DFT results

formula & space group & functional & result \\
\hline
KOH·H2O & P2_1/c & r²SCAN & average on-site force constant of K 40 N/m; average on-site force constant of O 384 N/m; average on-site force constant of H 226 N/m \\
MgPSe2S & C2/m & r²SCAN+rVV10 & average on-site force constant of Mg 75 N/m; average on-site force constant of P 337 N/m; average on-site force constant of Se 130 N/m; average on-site force constant of S 150 N/m \\
NASICON-type KSn2(PO4)3 & - & r²SCAN & average on-site force constant of K 42 N/m; average on-site force constant of Sn 458 N/m; average on-site force constant of P 1027 N/m; average on-site force constant of O 363 N/m \\
Mg6PdO8 & Fm-3m & r²SCAN & average on-site force constant of Mg 176 N/m; average on-site force constant of Pd 711 N/m; average on-site force constant of O 212 N/m \\
Ba2Mn3As2O2 & I4/mmm & r²SCAN & average on-site force constant of Ba 94 N/m; average on-site force constant of Mn 110 N/m; average on-site force constant of As 115 N/m; average on-site force constant of O 87 N/m \\
Y3ScO6 & R-3 & r²SCAN & average on-site force constant of Y 257 N/m; average on-site force constant of Sc 254 N/m; average on-site force constant of O 171 N/m \\
ZnSiTeO6 & P-31c & r²SCAN & average on-site force constant of Zn 92 N/m; average on-site force constant of Si 472 N/m; average on-site force constant of Te 822 N/m; average on-site force constant of O 291 N/m \\
K & Im-3m & r²SCAN & average on-site force constant of K 7 N/m \\
RbGd2CuSe4 & Cmcm & r²SCAN+rVV10 & average on-site force constant of Rb 42 N/m; average on-site force constant of Gd 115 N/m; average on-site force constant of Cu 59 N/m; average on-site force constant of Se 102 N/m \\